First-principles data

crystal, symmetry, system, method, remark, calculated energy band gap [eV], measured
SrAuSb, P6_3/mmc, -, HISS, -, 0.0, -
La3ScS6, Pnnm, -, HSE06, -, 1.3, -
HgZnSe2, Pmn2_1, -, HSE06, -, 0.8, -
Pt5Ni2, I4/mmm, -, HISS, -, 0.0, -
PbRh2TiO6, C2/m, -, HSE06, -, 2.9, -
cubic Mg3B7O13Br boracite, -, -, HSE06, -, 7.9, -
Ba2Co3Rh3Pb4, P6/mmm, 1 + 1 superlattice, HSE06, -, 0.0, -
Ti2Fe2Ru2GaAl, P-4m2, -, HSE06, -, 0.3, -
Dy2O3, R-3c, -, HSE06, 4f levels left out, 5.8, Dy2O3 (Ia-3): band gap 4.9 eV
CuTi2O2(PO4)2, P2_1/c, -, r2SCAN+U, -, 1.5, -
Cu4Pd2AuSn, Amm2, -, LDA, -, 0.0, -
AgAcPH, P4/nmm, shear strain of +2.4% between the [100] and [001] directions, HSE06, -, 0.5, -
C8H12N6O3, P-1, -, HSE06, -, 4.3, -
La6FeSn2S14, P3, -, HSE06, -, 2.6, -
CsSc2F7, Cmmm, -, HSE06, -, 7.9, -
Cd5HgSe6, P31m, -, HSE06, -, 1.3, -
Sr2CrNpO6, I4/m, -, HSE06, -, 3.1, -
ScAl2N3, Immm, -, HSE06, -, 2.6, -
Cu2ZnPbO4, C2/m, lattice fixed to that of Cu2ZnSnO4, r2SCAN, -, 0.0, -
Sr3CuIrO6, C2/c, -, r2SCAN, -, 0.3, -
SrAgIn, Imm2, -, LDA, -, 0.0, -
Ca2MgRuO6, C2/m, -, HSE06, -, 0.6, -
Ti4SbN2S, P-6m2, lattice fixed to that of Ti4AsN2S, HSE12s, -, 0.0, -
Al2Si4O10(O2), P-1, -, HSE06, -, 5.7, -
NbWMoS6, P3m1, -, HSEsol+SOC, -, 0.0, -
CuV4S8, F-43m, -, HSE06, -, 0.0, -
Li2PtIn, F-43m, -, HSE06, -, 0.0, -
Sr3In2Al2, Immm, -, r2SCAN, -, 0.0, -
CdZn4Te5, I-4m2, -, HSE06, -, 2.1, -
CsPbBr2Cl, Cmcm, -, HSE06, -, 3.8, CsPbBr2Cl (phase not stated): band gap 2.57 eV (polycrystal)
Hg2Sn2Bi3As, C2, -, HSE06, -, 0.0, -
Ca2In3GaTe8, Pm, "ε_biax = +3.6% in the (010) plane, all other strains zero", GW (G0W0 from r2SCAN), -, 1.8, -